Calculated properties

r2SCAN run on Pt2LaSr (Amm2) finished: net magnetic moment = 0.00 μB per formula unit
optB86b-vdW run on BiCaK (P4/nmm) finished: net magnetic moment = 0.00 μB per formula unit
OFR2 run on Pt2Cr (I4/mmm) finished: net magnetic moment = 0.00 μB per formula unit
r2SCAN run on palmierite-type Nb2Ba3O8 finished: net magnetic moment = 0.00 μB per formula unit